DFT results

tetragonal iron distannide (I4/mcm, tetragonal); PET-OMat-S (machine-learned potential) (remark: not the ground state); unit cell volume: 230.4 Å³; number of formula units Z: 4; volume per atom: 19.20 Å³